Simulation summary

| Formula | Functional | Remark | Result |
|---|---|---|---|
| AlO2H(100)/CdZnTe2(001) [zincblende (100)] interface | r²SCAN+rVV10 | - | work of separation (WoS) 0.471 J/m2; minimum distance across the interface d_min 2.11 Å; dipole-induced potential shift at the interface -0.925 eV |
| Ca(111) coating on C-terminated W2C(110) | r²SCAN+rVV10 | - | interfacial cleavage energy 2.72 J/m2; interfacial work of adhesion (bounded above by 2γ of the metal) 1.12 J/m2; wetting angle θ 0 deg; equilibrium interfacial distance d_0 1.70 Å |
| Ni(111) on LaInO3(100) (orthorhombic perovskite structure) | r²SCAN+rVV10 | this method failed a lab check: a work of adhesion's change between two substrates | interfacial cleavage energy 1.77 J/m2; interfacial work of adhesion (bounded above by 2γ of the metal) 1.77 J/m2; wetting angle θ 106 deg |
| Ba4Sb2O(101)/Al2Ge2O7(11-1) interface | r²SCAN+rVV10 | - | work of separation (WoS) 1.13 J/m2; minimum distance across the interface d_min 1.76 Å; dipole-induced potential shift at the interface -2.63 eV |
| Bi2O2Se(112)/BP(111)B interface | r²SCAN+rVV10 | - | work of separation (WoS) 1.64 J/m2; minimum distance across the interface d_min 1.36 Å |
| P63/mmc Cd(10-10) on P63/mmc YCuO2(10-10), fit 2 | r²SCAN+rVV10 | this method failed a lab check: work of separation | work of separation (WoS) 0.688 J/m2 |
| Ga(100)/Bi(0001) interface | r²SCAN+rVV10 | - | work of separation (WoS) 0.64 J/m2; minimum distance across the interface d_min 3.12 Å; CPD 0.43 eV |
| Ir(001) coating on SrMoO4(112) | r²SCAN+rVV10 | this method failed a lab check: a work of adhesion's change between two substrates | interfacial cleavage energy 0.990 J/m2; interfacial work of adhesion (bounded above by 2γ of the metal) 0.990 J/m2; wetting angle θ 136 deg |
| I4/mmm TiAl3(001) on Fm-3m PbS(100) | r²SCAN+rVV10 | this method failed a lab check: work of separation | work of separation (WoS) 1.84 J/m2 |
| Cu2CdSnS4(001)/InN(10-10) interface | r²SCAN+rVV10 | - | work of separation (WoS) 1.07 J/m2; minimum distance across the interface d_min 1.91 Å; dipole-induced potential shift at the interface 0.03 eV |
| LaCu2(10-11)/BiOCl(001) interface | r²SCAN+rVV10 | this method failed a lab check: work of separation | work of separation (WoS) 0.70 J/m2 |
| HoAuSn(110)/GaAs(110) interface | r²SCAN+rVV10 | - | work of separation (WoS) 1.31 J/m2; minimum distance across the interface d_min 2.56 Å; dipole-induced potential shift at the interface -0.769 eV |
| KMgF3(100)/tetragonal GeO2(100) interface | r²SCAN+rVV10 | - | work of separation (WoS) 0.305 J/m2; minimum distance across the interface d_min 2.37 Å; dipole-induced potential shift at the interface 0.0572 eV |
| CrB4(001)/ZnAs(001) interface | r²SCAN+rVV10 | this method failed a lab check: work of separation | work of separation (WoS) 1.85 J/m2 |
| Cu3Au(111) coating on AlF3(10−10) | r²SCAN+rVV10 | this method failed a lab check: a work of adhesion's change between two substrates | interfacial cleavage energy 0.23 J/m2; interfacial work of adhesion (bounded above by 2γ of the metal) 0.23 J/m2; wetting angle θ 149 deg |
| TiTc(110)/InAs(110) interface, fit 3 | r²SCAN+rVV10 | this method failed a lab check: work of separation | work of separation (WoS) 2.44 J/m2 |
| TbHg(100)/NbRu(111) interface | r²SCAN+rVV10 | - | work of separation (WoS) 4.25 J/m2; minimum distance across the interface d_min 2.65 Å; CPD -1.05 eV |
| RbTbS2(0001)/SrCaGe(001) interface | r²SCAN+rVV10 | - | work of separation (WoS) 0.60 J/m2; minimum distance across the interface d_min 2.85 Å; dipole-induced potential shift at the interface -3.39 eV |
| P3121 BaZnO2(0001) on R-3m Al4C3(0001), fit 2 | r²SCAN+rVV10 | - | work of separation (WoS) 1.94 J/m2; minimum distance across the interface d_min 1.85 Å; dipole-induced potential shift at the interface -0.477 eV |
| LaMg2(100)/LaOBr(001) interface | r²SCAN+rVV10 | this method failed a lab check: work of separation | work of separation (WoS) 0.34 J/m2 |
| Ba2HfS4(001)/GaAs(100) interface | r²SCAN+rVV10 | - | work of separation (WoS) 0.57 J/m2; minimum distance across the interface d_min 2.37 Å; dipole-induced potential shift at the interface -1.91 eV |
| Pnma SrH2(011) on F-43m ZnTe(110) | r²SCAN+rVV10 | - | work of separation (WoS) 0.85 J/m2; minimum distance across the interface d_min 1.64 Å; dipole-induced potential shift at the interface -0.93 eV |
| Na(110)/Ti2GaC(0001) interface | r²SCAN+rVV10 | - | work of separation (WoS) 1.37 J/m2; minimum distance across the interface d_min 3.06 Å; CPD -1.96 eV |
| Ir(111) coating on Ta2O5(111) | r²SCAN+rVV10 | this method failed a lab check: a work of adhesion's change between two substrates | interfacial cleavage energy 1.32 J/m2; interfacial work of adhesion (bounded above by 2γ of the metal) 1.32 J/m2; wetting angle θ 123 deg |